Calculated properties

When In2 P2 Zn1 [Cm] is calculated with r2SCAN+rVV10, the bulk modulus is 37 GPa.
We ran LDA against the same structure on CsCl-type LiAg [Pm-3m] (compare: structure) and found that its energy in LDA above the lower structure in its try's report is 8 meV per atom.
When C2 Nb1 Ta1 [P4/mmm] is calculated with DFT-PBEsol, the volume is 11.0 Å³ per atom.
When ZnMn2O4 [I41/amd] is calculated with DFT-r2SCAN, the net magnetic moment is 0.00 μB per atom.
When Ga2 Pt2 Sr1 [I4/mmm] is calculated with DFT-r2SCAN, the share of sunlight that a flat surface absorbs is 32 %, the plasmonic quality −ε1/ε2 at 633 nm is 0.95, the reflectance at 633 nm is 69 %, the transmittance of daylight through a film 10 nm thick is 38 %, the contrast of the reflectance between polarisations at 633 nm is 6 points and the mean ε2 of the transitions between bands from 800 to 2500 nm is 27.9.
We ran r2SCAN+U on Co1 F6 Mg1 Mn1 [P42nm] and found that its largest altermagnetic splitting is 0.18 eV, its mean altermagnetic splitting is 0.050 eV and its lead of the best altermagnetic order over the best other is 1.6 meV per magnetic atom.
We ran r2SCAN+U on Sr8Ni8O23 [Pm] and found that its density is 5.28 g/cm³ and its energy above competing phases is 30 meV/atom.
We ran DFT-r2SCAN on B4 Eu1 Re4 [P42212] and found that its volume is 12.9 Å³ per atom.